Calculated properties

Compound; Space group; Method; Span between the two doping limits [eV]
Cd2Sn2AsP3; C2; derived from HSE06, and from the study of doping limits (r2SCAN, against HSE06's band edges); 1.29
Mg12SbTe10I; P-42m; derived from HSE06, and from the study of doping limits (r2SCAN+rVV10, against HSE06's band edges); 0.52